Computed values

tetragonal manganese zinc tin nitride Mn6ZnSnN2 (space group P4/mmm, No. 123) / PET-OMat-S (machine-learned potential) / unit-cell volume: 116.3 Å³ / number of formula units Z: 1
trigonal magnesium zinc sulfide MgZn2S3 (space group P3m1, No. 156) / rSCAN / conventional cell volume: 122.8 Å³ / number of formula units Z: 1
TmOBr (space group P4/mmm) / r²SCAN / cell volume: 132.7 Å³ / number of formula units Z: 2 / volume per atom: 22.11 Å³
tetragonal magnesium zinc oxide Mg3Zn2O5 (space group I4/mmm, No. 139) / PET-OMAD-S (machine-learned potential) / unit cell volume: 190.3 Å³ / number of formula units Z: 2